1. Cs2KPb3Po(CO3)2F3 (P3m1): HSE06 with spin-orbit coupling HSE06+SOC band gap 0.19 eV, offset of the smallest direct gap above the band gap from the HSE06 hybrid functional with spin-orbit interaction 0.00 eV